Calculations on NiPd5Pt2 in I4/mmm with r²SCAN yield a unit cell volume (16 atoms) of 234.1 Å³ and a volume per atom of 14.63 Å³.